{"formula": "Y4PtZn2Al", "sg": "R-3m", "xc": "r²SCAN", "Vzz(Zn) [×10²¹ V/m²]": 0.83, "quadrupole asymmetry parameter for zinc": 0.00, "Zn NQCC (absolute value) [MHz]": 2.45, "max. NQR freq. (Zn) [MHz]": 0.735, "Vzz(Al) [×10²¹ V/m²]": -0.59, "quadrupole asymmetry parameter for aluminum": 0.00}
{"formula": "RuAl7", "sg": "Pmmm", "xc": "PET-OMAD-S (machine-learned potential)", "remark": "without LO-TO splitting", "highest phonon wavenumber at q = 0 (without LO–TO splitting) [cm⁻¹]": 422}
{"formula": "Bi2Se2S", "sg": "R3m", "xc": "r2SCAN+rVV10 and r2SCAN", "maximum longitudinal piezoelectric modulus e [C/m²]": 0.34, "longitudinal piezoelectric d constant maximised over direction [pC/N]": 10.7, "maximum shear piezoelectric coefficient d [pC/N]": 20.2, "abs(dh) [pC/N]": 6.0, "highest longitudinal piezoelectric coefficient g [mV m/N]": 53.9, "largest squared thickness coupling factor [%]": 1.1}
{"formula": "Tm2CdS4 thiospinel", "case": "at 300 kelvin", "xc": "r²SCAN", "phonon frequency below which 50% of the heat is carried [cm⁻¹]": 29, "phonon frequency below which 90% of the heat is carried [cm⁻¹]": 89}
{"formula": "Ag2CdSiTeS3", "sg": "Cm", "xc": "DD-RSH-CAM with spin-orbit coupling", "calculated bandgap difference (lowest direct − fundamental, DD-RSH-CAM) [eV]": 0.20}
{"formula": "Tl2ZnCoF6", "sg": "Fm-3m", "xc": "r2SCAN+U shifted to the HSE06 gap", "photon energy hν at the 10 per micron onset of direct absorption [eV]": 5.37, "α_dir(589 nm) [per μm]": 0.00, "maximum theoretical PV efficiency for a 0.5-micrometer-thick absorber (direct absorption only) [%]": 0.0}
{"formula": "Sc5HfN6", "sg": "C2/m", "xc": "r²SCAN", "volume-specific absorption cross-section σ_abs/V of a small sphere in H₂O (400–700 nm) [μm²/μm³]": 3.1, "volume-specific absorption cross-section σ_abs/V of a small sphere in H₂O (700–1350 nm) [μm²/μm³]": 26}
{"formula": "Mg2IrZn3", "sg": "R-3m", "xc": "r²SCAN", "average QTAIM atomic volume of Mg [Å3]": 6.2, "average QTAIM atomic volume of Ir [Å3]": 30.1, "average QTAIM atomic volume of Zn [Å3]": 17.1}
{"formula": "LiBiOSe", "sg": "P4/nmm", "case": "-2.25% biaxial strain in the (001) plane", "xc": "r²SCAN", "wavenumber of the lowest-lying optical phonon at the Brillouin zone centre (negative if imaginary) [cm⁻¹]": 50.57, "ε∞ (isotropic average)": 7.621, "long-wavelength index of refraction (isotropic average)": 2.761, "refractive index difference ne − no": -0.259}
{"formula": "amorphous SiO1.687N0.209", "xc": "r2SCAN+rVV10", "remark": "a learned potential made the glass; the cells have voids", "mass density (ρ) [g/cm^3]": 2.33}
{"formula": "Sr2TcO4", "sg": "I4/mmm", "case": "at 600 K", "xc": "r²SCAN", "wavenumber below which modes carry 50% of the heat in a polycrystal with 100 nm grains [cm⁻¹]": 119, "wavenumber below which modes carry 90% of the heat in a polycrystal with 100 nm grains [cm⁻¹]": 654}
{"formula": "Ni5Pt3", "sg": "Cmmm", "xc": "r²SCAN", "modulus of the Ni atomic spin moment with SO coupling [μ_B]": 0.93, "modulus of the Pt atomic spin moment with SO coupling [μ_B]": 0.38, "total spin magnetization with SOC [μB per formula unit]": 5.39}
{"formula": "Ra4SrH10", "sg": "R-3m", "xc": "r²SCAN", "electron band mass [m_0]": 0.50}
{"formula": "Cs4Rb2AuO", "sg": "Cm", "xc": "r²SCAN", "number of interstitial electrons per formula unit": 0.11}
{"formula": "Zr3In", "sg": "Pmmm", "xc": "HSE06", "wavenumber of the lowest-lying optical phonon at the Brillouin zone centre (negative if imaginary) [cm⁻¹]": 108.3}
{"formula": "Cs9MgAs8Cl7", "sg": "P-42m", "case": "start: HSE06", "xc": "G0W0 from HSE06", "lowest direct QP gap from one-shot GW starting from HSE06 [eV]": 2.88, "difference between the lowest direct and fundamental band gaps (E_dir − Eg) from G₀W₀ on top of HSE06 [eV]": 0.01}
{"formula": "Rb2NaAuO", "sg": "P4/mmm", "case": "in the K2NaAuO lattice", "xc": "r²SCAN", "calculated minimum direct band gap [eV]": 0.687}
{"formula": "Rb3NaPb4", "sg": "Cmcm", "xc": "HSE06", "calculated band gap [eV]": 0.50}
{"formula": "YInGeS4", "sg": "P21", "xc": "r2SCAN+rVV10 shifted to the HSE06 gap", "long-wavelength refractive index": 2.57, "high-frequency dielectric constant": 6.63, "index of refraction n for 589 nm light": 2.80, "static electronic birefringence": 0.138, "589 nm birefringence": 0.233, "photon energy hν at the 1 per micron onset of direct absorption [eV]": 2.49}
{"formula": "Pd4AuCuSn2", "sg": "Amm2", "xc": "PBEsol", "electronic density of states near the Fermi level (within about 0.2 eV) [states/eV per atom]": 0.437}
{"formula": "AgCr3O8", "sg": "C2/m", "case": "at 600 kelvin", "xc": "r2SCAN+U", "lattice thermal conductivity along the a axis within a single 100 nm grain [W/m-K]": 1.4, "lattice thermal conductivity along the b axis within a single 100 nm grain [W/m-K]": 2.0, "lattice thermal conductivity along the c axis within a single 100 nm grain [W/m-K]": 0.85}
{"formula": "AgIrF6", "sg": "I-4m2", "xc": "r²SCAN", "maximum spin moment within an atomic sphere [μ_B]": 0.86}
{"formula": "CaZr2Pt3", "sg": "P4/mmm", "xc": "PBEsol", "electronic density of states near the Fermi level (within about 0.2 eV) [states/eV per atom]": 0.731, "G_VRH [GPa]": 36.41, "VRH Young's modulus [GPa]": 98.15, "single-crystal elastic constant C11 [GPa]": 149.8, "single-crystal elastic constant C12 [GPa]": 92.31, "single-crystal elastic constant C13 [GPa]": 76.45}
{"formula": "Ti6Ga2H", "sg": "Fm-3m", "xc": "r²SCAN", "shear modulus [GPa]": 77, "Young's modulus (Y) [GPa]": 192}